Simulation summary

DFT-r2SCAN gives the 99Ru Mössbauer spectrum of RuAsTe (space group P21) an average Mössbauer isomer shift (IS) referenced to ruthenium metal of -0.48 mm/s.

r2SCAN+rVV10 gives a Bi2O2Te(103)/CsICl2(12-32) stack a work of separation of 0.268 J/m2, a shortest distance across the interface of 3.17 Å and a potential step due to the interface dipole of 0.824 eV.

DFT-r2SCAN gives Zr3TaCr8 (space group R3m) an electronic density of states N(E_F) with SO coupling of 0.50 per eV per atom and an atomisation energy per atom including spin-orbit effects of 4.20 eV per atom.

DFT-r2SCAN predicts that La2NiGa (space group P21/m) has a magnitude of C_Q(Ga) of 20.2 MHz and a highest ν_NQR(Ga) of 10.5 MHz.

DFT-r2SCAN gives Sc5WRu6 (space group Cmmm) an occupation n_3d per Sc atom of 1.8, an occupied Sc 3d band centre relative to E_F of -1.92 eV, an occupation n_5d per W atom of 4.7, an occupied W 5d band centre relative to E_F of -3.11 eV, an occupation n_4d per Ru atom of 7.5 and an occupied Ru 4d band centre relative to E_F of -2.01 eV.

DFT-r2SCAN predicts that Zr5TaC6 (space group C2/m) has a stiffness coefficient c46 of 10.1 GPa.

DFT-HSE06 gives KUSe3S (space group P21/m) a calculated minimum vertical gap between the valence and conduction bands of 1.67 eV.

r2SCAN+rVV10 predicts that Tl2SrNpBr8 (space group P2/m) has a μ_Np of 2.97 Bohr magnetons.

rVV10 predicts that LaScH2I4 (space group C2/m) (remark: doubtful) has an electron band mass of 1.92 m_e.

DFT-HSE06 gives C22H8F8I4 (space group P-1) a calculated band gap of 3.80 eV.

mTASK gives Co3InN (space group Pm-3m) a total magnetic moment per atom of 0.65 Bohr magnetons per atom.

r2SCAN+rVV10 gives a (01-1)-oriented surface of Co(C4H6N8)(N3)2 (space group P-1) (HN3-terminated, with CHN3 beneath) a surface energy σ of 0.19 J/m2.

DFT-r2SCAN gives Zn5TeSe4 (space group R3m) (remark: signs depend on the cell's orientation) an electro-optical coefficient r33 of -3.20 pm/V, an electro-optical coefficient r22 of 2.21 pm/V, an electro-optical coefficient r13 of 1.44 pm/V and an electro-optical coefficient r51 of 1.44 pm/V.

DFT-r2SCAN gives Y2NiPtSi4 (space group Amm2) an ε_1 at 633 nm of 0.84 and an Im(ε) at 633 nm of 16.

DFT-r2SCAN gives the (10-10) surface of HfTiN2 (space group P63/mmc) a WF of 2.71 eV.

r2SCAN+rVV10 predicts that Cs6BaBr8 (space group R-3) has an EFG V_zz (Cs) of 2.62 ×10²¹ V/m², a Cs quadrupolar asymmetry parameter η_Q of 0.87, a magnitude of C_Q(Cs) of 0.217 MHz, a highest ν_NQR(Cs) of 0.043 MHz, an EFG V_zz (Ba) of 0.73 ×10²¹ V/m² and a Ba quadrupolar asymmetry parameter η_Q of 0.00.